Simulation summary

At the r2SCAN+rVV10 level, ordered TlI0.5Br0.5 in P4/mmm, tetragonal shows an occupation n_6s per Tl atom of 2.0, an occupied Tl 6s band center relative to the valence band maximum of -4.26 eV, an occupation n_6p per Tl atom of 0.9, an occupation n_5p per I atom of 5.2, an occupied I 5p band center relative to the valence band maximum of -1.99 eV and an occupation n_4p per Br atom of 5.4. According to r2SCAN, Cs2BaPb4 in Cmcm, orthorhombic has an occupation n_6p per Pb atom of 2.9 and an occupied Pb 6p band center relative to the Fermi level of -1.83 eV. At the r2SCAN+rVV10 level, ordered Mg0.5Cd0.25Zn0.25Se in I-42m, tetragonal shows an occupation n_4d per Cd atom of 10, an occupied Cd 4d band center relative to the valence band maximum of -7.56 eV, an occupation n_3d per Zn atom of 10, an occupied Zn 3d band center relative to the valence band maximum of -5.89 eV, an occupation n_4p per Se atom of 5.3 and an occupied Se 4p band center relative to the valence band maximum of -1.76 eV. At the r2SCAN+rVV10 level, Li2YBiTe4 in P2/m, monoclinic shows an occupation n_4d per Y atom of 1.8, an occupation n_6s per Bi atom of 2.0, an occupied Bi 6s band center relative to the valence band maximum of -10.50 eV, an occupation n_6p per Bi atom of 2.5, an occupation n_5s per Te atom of 1.8 and an occupied Te 5s band center relative to the valence band maximum of -10.35 eV. At the r2SCAN level, TlIn4S5Br in P21/m, monoclinic shows an occupation n_6s per Tl atom of 1.9, an occupied Tl 6s band center relative to the valence band maximum of -4.16 eV, an occupation n_6p per Tl atom of 0.8, an occupation n_5s per In atom of 1.0, an occupied In 5s band center relative to the valence band maximum of -5.53 eV and an occupation n_5p per In atom of 1.5. According to r2SCAN+rVV10, C24H24MnN6O8S2 in P-1, triclinic has an occupation n_2p per N atom of 3.4, an occupied N 2p band center relative to the valence band maximum of -5.57 eV, an occupation n_1s per H atom of 0.6, an occupied H 1s band center relative to the valence band maximum of -7.08 eV, an occupation n_3d per Mn atom of 5.2 and an occupied Mn 3d band center relative to the valence band maximum of -2.06 eV. At the r2SCAN+rVV10 level, (Br5)(AsF6) in C2/c, monoclinic shows an occupation n_4s per As atom of 0.6, an occupied As 4s band center relative to the valence band maximum of -10.53 eV, an occupation n_4p per As atom of 0.9, an occupied As 4p band center relative to the valence band maximum of -6.76 eV, an occupation n_4p per Br atom of 4.7 and an occupied Br 4p band center relative to the valence band maximum of -2.51 eV. According to r2SCAN, RhAs4 in P21/c, monoclinic has an occupation n_4d per Rh atom of 8.2, an occupied Rh 4d band center relative to the Fermi level of -3.10 eV, an occupation n_4s per As atom of 1.7, an occupied As 4s band center relative to the Fermi level of -11.48 eV, an occupation n_4p per As atom of 3.3 and an occupied As 4p band center relative to the Fermi level of -4.19 eV. According to r2SCAN+U, BaYCoMnO5 in Cm has an occupation n_5p per Ba atom of 5.9, an occupied Ba 5p band center relative to the Fermi level of -12.13 eV, an occupation n_4d per Y atom of 1.2, an occupied Y 4d band center relative to the Fermi level of -4.27 eV, an occupation n_3d per Co atom of 7.1 and an occupied Co 3d band center relative to the Fermi level of -3.54 eV. At the r2SCAN level, NaCuHfSeS2 in Cmcm, orthorhombic shows an occupation n_3d per Cu atom of 9.7, an occupied Cu 3d band center relative to the valence band maximum of -2.75 eV, an occupation n_5d per Hf atom of 2.7, an occupation n_4p per Se atom of 4.8, an occupied Se 4p band center relative to the valence band maximum of -3.51 eV and an occupation n_3p per S atom of 4.8. According to r2SCAN, Ca2NiGe3 in Fmmm has an occupation n_3d per Ni atom of 9.0, an occupied Ni 3d band center relative to the Fermi level of -1.66 eV, an occupation n_4s per Ge atom of 1.5, an occupied Ge 4s band center relative to the Fermi level of -8.73 eV, an occupation n_4p per Ge atom of 3.4 and an occupied Ge 4p band center relative to the Fermi level of -2.78 eV. According to r2SCAN+U, NaCuPtO4 in C2/m, monoclinic has an occupation n_3d per Cu atom of 9.2, an occupied Cu 3d band center relative to the Fermi level of -4.03 eV, an occupation n_5d per Pt atom of 7.5, an occupied Pt 5d band center relative to the Fermi level of -4.14 eV, an occupation n_2p per O atom of 4.9 and an occupied O 2p band center relative to the Fermi level of -3.59 eV. According to r2SCAN, Co5Al2GeB2 in P4/mbm, tetragonal has an occupation n_4p per Ge atom of 3.0, an occupied Ge 4p band center relative to the Fermi level of -5.01 eV, an occupation n_2p per B atom of 2.7 and an occupied B 2p band center relative to the Fermi level of -5.13 eV. According to r2SCAN, MnPt9Ga2 in P4/mmm, tetragonal has an occupation n_3d per Mn atom of 5.5, an occupied Mn 3d band center relative to the Fermi level of -2.85 eV, an occupation n_5d per Pt atom of 8.9, an occupied Pt 5d band center relative to the Fermi level of -3.47 eV, an occupation n_4s per Ga atom of 1.3 and an occupied Ga 4s band center relative to the Fermi level of -6.95 eV. At the r2SCAN level, Ce3RhPt2InPb2 in Amm2, orthorhombic shows an occupation n_6s per Pb atom of 1.5, an occupied Pb 6s band center relative to the Fermi level of -8.95 eV, an occupation n_6p per Pb atom of 2.6 and an occupied Pb 6p band center relative to the Fermi level of -2.54 eV. At the r2SCAN level, Hf4Ni15Al in P4/mmm shows an occupation n_5d per Hf atom of 3.3, an occupied Hf 5d band center relative to the Fermi level of -3.37 eV, an occupation n_3d per Ni atom of 8.9, an occupied Ni 3d band center relative to the Fermi level of -2.11 eV, an occupation n_3p per Al atom of 2.4 and an occupied Al 3p band center relative to the Fermi level of -4.20 eV.